formula  space group  theory  remark  result
AcF6LiNi  No. 149  r2SCAN+U  -  magnetic moment per formula unit 2.00 μB
C3Ti2V2  No. 12  DFT-r2SCAN  -  magnetic moment 0.00 μB/formula unit
PbY  No. 221  DFT-PBE  -  net magnetic moment 0.00 μB per formula unit
Bi3F18Rb4Tl5  No. 143  DFT-PBEsol  -  net magnetic moment per f.u. 0.00 μB
Os9Al7  Pm-3m  DFT-r2SCAN  -  magnetic moment per formula unit 0.00 μB
FeK2O4Zn  No. 82  DFT-r2SCAN  -  net moment per formula unit 0.00 μB
CCr2LaSi2  No. 123  mBEEF  other calculations of this phase find no net moment  magnetic moment 2.49 μB/formula unit
copper(I) chromite  No. 12  HSE03  -  total magnetic moment per formula unit 0.00 μB
MoRe2Se4  No. 2  r2SCAN+rVV10  -  net magnetic moment 0.00 μB per formula unit
MoSn3S8  R-3m  RPBE  doubtful: the run may have ended in a false, metastable or unconverged electronic or spin state  net moment 0.00 μB/formula unit
Au3VY2  No. 166  HSE12s  another spin order may be lower  total magnetic moment per formula unit 4.52 μB
Fe3Co2RhSi2  P-4m2  DFT-r2SCAN  -  total magnetic moment 11.00 μB per formula unit
NdBi2O4Cl  P4/mmm  DFT-HSE06  other calculations of this phase find no net moment  net moment per formula unit 3.00 μB
CoO  P42/mmc  OFR2  -  net moment 0.38 μB/formula unit
Mg2Rh5AlB2  P4/mbm  DFT-r2SCAN  -  magnetic moment 0.00 μB/formula unit
CaFeGe2Mn  No. 119  DFT-r2SCAN  other calculations of this phase find no net moment  total spin moment 5.95 μB/formula unit
KLiNaNiO2  No. 119  PBEsol+SOC  another spin order may be lower  total spin moment 1.00 μB per formula unit
PbFCl-type FNdS  -  DFT-HSE06  other calculations of this phase find no net moment  magnetic moment 3.0 μB/formula unit
K8Zn4Ge4O15(O2)  P21  DFT-r2SCAN  -  total spin moment per formula unit 0.00 μB
YGaO3  R-3  DFT-r2SCAN  -  magnetic moment 0.00 μB per formula unit
B6Mo3Ni20  No. 44  DFT-r2SCAN  -  net magnetic moment 0.00 μB/formula unit
CsS4Ta  No. 4  DFT-HSE06  -  total spin moment 0.00 μB per formula unit
AsNb3Te3  No. 176  DFT-PBEsol  -  total magnetic moment 0.00 μB/formula unit
FePt9Y2  No. 123  DFT-r2SCAN  -  total spin moment 5.14 μB per formula unit
O6ScV2  No. 8  r2SCAN+U  the magnetic order is undecided  total spin moment 1.00 μB/formula unit
MnSiTe4Tl2  No. 121  TPSSh  -  total magnetic moment 0.00 μB/formula unit
CdK2O6Se2  No. 166  DFT-HSE06  -  magnetic moment per formula unit 0.00 μB
IrSb32Sn16Zn15  No. 81  HSEsol  -  net moment 0.00 μB/formula unit
CuPS  No. 62  r2SCAN+rVV10  -  net moment per formula unit 0.00 μB
SbAs3O6  R3c  DFT-r2SCAN  -  net magnetic moment 0.00 μB per formula unit
Ni5S8  No. 216  DFT-r2SCAN  -  total magnetic moment 0.00 μB per formula unit
Li2MnO8V3  No. 186  DFT-r2SCAN  another spin order may be lower  net magnetic moment per f.u. 8.00 μB